Calculated properties

DFT-r2SCAN run on Ca3Ag2Sn4 (space group C2/m) finished: elastic tensor component C44 = 23.4 GPa, elastic tensor component C55 = 15.4 GPa, elastic tensor component C66 = 39.8 GPa, elastic tensor component C15 = 0.8 GPa, elastic tensor component C25 = 3.1 GPa, elastic tensor component C35 = -5.1 GPa
r2SCAN+U run on YMnGeO5 (space group P-1) finished: elastic tensor component C44 = 70.5 GPa, elastic tensor component C55 = 43.2 GPa, elastic tensor component C66 = 52.4 GPa, elastic tensor component C14 = 2.8 GPa, elastic tensor component C15 = -5.8 GPa, elastic tensor component C16 = -14.5 GPa